Q: What does r²SCAN give for ScTa6C3S6 (C2/m)?
A: The shear modulus μ is 82.0 GPa, the E is 202 GPa, the Poisson ratio (ν) is 0.23, the mass per unit volume is 8.84 g/cm^3, the bulk modulus is 123 GPa and the elastic anisotropy index Aᵁ is 0.22.

Task: estimate the r²SCAN result for NbS8Ta4 (P63/mmc, no. 194).
Answer: shear modulus μ 68.1 GPa, E 165 GPa, Poisson ratio (ν) 0.21, mass per unit volume 7.33 g/cm^3, bulk modulus 94.2 GPa and elastic anisotropy index Aᵁ 0.19

Task: estimate the r²SCAN+rVV10 result for C14H11N3S2 (P-1, no. 2).
Answer: shear modulus μ 6.4 GPa, E 16.9 GPa, Poisson ratio (ν) 0.31, mass per unit volume 1.58 g/cm^3, bulk modulus 13.9 GPa and elastic anisotropy index Aᵁ 7.4

Task: estimate the r²SCAN result for Co4In3Sn (R-3m).
Answer: shear modulus μ 65 GPa and E 169 GPa